Computed values

Sc₃NiZn (space group Cmcm)
functional: DFT-r2SCAN
elastic constant (C44): 48.5 GPa
elastic constant (C55): 38.9 GPa
elastic constant (C66): 45.9 GPa

Y₃RuZn₂ (space group Cmmm)
functional: DFT-r2SCAN
elastic constant (C44): 41.5 GPa
elastic constant (C55): 42.2 GPa
elastic constant (C66): 33.3 GPa

BaMgCo₂F₈ (space group P1̄)
functional: r²SCAN+U
elastic constant (C45): 6.4 GPa
elastic constant (C46): 3.5 GPa
elastic constant (C56): 6.4 GPa

RhRuO₄ (space group P2₁/c)
functional: DFT-r2SCAN
elastic constant (C46): -45.7 GPa

V₂Ru₃Ir₃ (space group Pm)
functional: DFT-r2SCAN
elastic constant (C11): 593 GPa
elastic constant (C12): 180 GPa
elastic constant (C13): 185 GPa
elastic constant (C22): 604 GPa
elastic constant (C23): 202 GPa
elastic constant (C33): 558 GPa

Zn₂SnAs₃ (space group Cc)
functional: r²SCAN+rVV10
elastic constant (C44): 15.1 GPa
elastic constant (C55): 19.0 GPa
elastic constant (C66): 25.4 GPa
elastic constant (C15): 7.8 GPa
elastic constant (C25): -8.6 GPa
elastic constant (C35): 1.3 GPa

CuCo3(PO4)4 (space group Pm)
functional: r²SCAN+U
elastic constant (C44): 50.4 GPa
elastic constant (C55): 46.9 GPa
elastic constant (C66): 34.7 GPa
elastic constant (C15): 5.3 GPa
elastic constant (C25): 0.9 GPa
elastic constant (C35): 10.4 GPa

Zr₃PdGa₃ (space group C2/m)
functional: DFT-r2SCAN
elastic constant (C44): 94.9 GPa
elastic constant (C55): 68.3 GPa
elastic constant (C66): 79.6 GPa
elastic constant (C15): 0.0 GPa
elastic constant (C25): 2.1 GPa
elastic constant (C35): 1.7 GPa

La₂CrO₅ (space group Pnma)
functional: r²SCAN+U
elastic constant (C44): 60.4 GPa
elastic constant (C55): 50.9 GPa
elastic constant (C66): 62.0 GPa

C₄H₁₂Br₄Se₂Te (space group P2₁/c)
functional: r²SCAN+rVV10
elastic constant (C11): 14.1 GPa
elastic constant (C12): 11.8 GPa
elastic constant (C13): 5.4 GPa
elastic constant (C22): 20.7 GPa
elastic constant (C23): 8.9 GPa
elastic constant (C33): 19.5 GPa

GaTi₄N₂S (space group P6̄m2)
functional: DFT-r2SCAN
elastic constant (C11): 312 GPa
elastic constant (C12): 94.3 GPa
elastic constant (C13): 111 GPa
elastic constant (C33): 329 GPa
elastic constant (C44): 138 GPa

CaY₂Si₂S₈ (space group Cc)
functional: DFT-r2SCAN
elastic constant (C44): 12.5 GPa
elastic constant (C55): 12.4 GPa
elastic constant (C66): 19.8 GPa
elastic constant (C15): 2.0 GPa
elastic constant (C25): 2.7 GPa
elastic constant (C35): -0.9 GPa

SrAl₂O₄ (strontium aluminate) (space group P6₁22)
functional: DFT-r2SCAN
elastic constant (C11): 172 GPa
elastic constant (C12): 82.5 GPa
elastic constant (C13): 54.8 GPa
elastic constant (C33): 146 GPa
elastic constant (C44): 43.4 GPa

SrLaMgRuO₆ (space group Pc)
functional: r²SCAN and HSE06
elastic constant (C11): 264 GPa
elastic constant (C12): 104 GPa
elastic constant (C13): 114 GPa
elastic constant (C22): 227 GPa
elastic constant (C23): 82.7 GPa
elastic constant (C33): 258 GPa

CaCuV2O7 (space group P2/c)
functional: DFT-r2SCAN
elastic constant (C44): 57.9 GPa
elastic constant (C55): 16.5 GPa
elastic constant (C66): 14.4 GPa
elastic constant (C15): 0.8 GPa
elastic constant (C25): 2.5 GPa
elastic constant (C35): 7.4 GPa

In₆AsO₁₂ (space group R3̄)
functional: DFT-r2SCAN
elastic constant (C15): 9.9 GPa